First-principles data

According to r²SCAN, GdRu2Ge2 (I4/mmm) has a real part of the dielectric function at 633 nm of 4.8 and an imaginary part of the relative permittivity at 633 nm of 17.
According to r²SCAN, Cu1 La2 Ni4 Sb3 (P-4m2) has a real part of the dielectric function at 633 nm of 1.6 and an imaginary part of the relative permittivity at 633 nm of 14.